Calculated properties

GaIn3Se2S2 [R3m, No. 160], +3% uniaxial strain along [11-20] by optB88-vdW → lowest ω_opt(Γ) (< 0 if imaginary) 18.76 cm^-1